Formula; Symmetry; Functional; Unit cell volume [Å³]; Number of formula units Z; Volume per atom [Å³]
Y4SiGeTe2; P2/m; DFT (r2SCAN); 221.3; 1; 27.67